Calculated properties

We ran r2SCAN+D4 on orthorhombic HgI3 in Pmmn, No. 59 and found that its E_f is -0.21 eV per atom.
We ran HSE06 hybrid DFT on Na3LuTiO5 in C2/m and found that its E_f is -2.63 eV per atom.
When monoclinic ordered Ta0.5Nb0.5P in Pc, No. 7 is calculated with DFT (PBEsol), the E_f is -1.06 eV per atom.
When triclinic arsenious oxide in P-1, No. 2 is calculated with r2SCAN+D4, the E_f is -1.27 eV per atom. In experiments on As2O3 (phase not stated), the formation enthalpy is -657 kJ/mol (298 K).
We ran r2SCAN+rVV10 on trigonal V2Be2RbCsO8 in P-3m1, No. 164 and found that its E_f is -2.69 eV per atom.
When cubic AlTi3Ge in Pm-3m, No. 221 is calculated with DFT (PBEsol), the E_f is 0.25 eV per atom.
We ran PBE+D3(BJ) on Al2NP in R3m and found that its E_f is -0.69 eV per atom.
When orthorhombic lead(II) metasilicate in Pbcm, No. 57 is calculated with r2SCAN+rVV10, the E_f is -2.32 eV per atom. Measurements on PbSiO3 (phase not stated) find a formation enthalpy of -273.7 kcal/mol (298 K).
We ran r2SCAN meta-GGA on monoclinic Ni2ScB2 in C2/c, No. 15 and found that its E_f is -0.58 eV per atom.
When tetragonal Bi2YO4Cl in P4/mmm, No. 123 is calculated with DFT (PBE), the E_f is -2.06 eV per atom.
When monoclinic Lu2NaHF6 in C2/m, No. 12 is calculated with HSE06 hybrid DFT, the E_f is -3.46 eV per atom.
We ran r2SCAN meta-GGA on tetragonal W2MoTa in P4/mmm, No. 123 and found that its E_f is -0.08 eV per atom.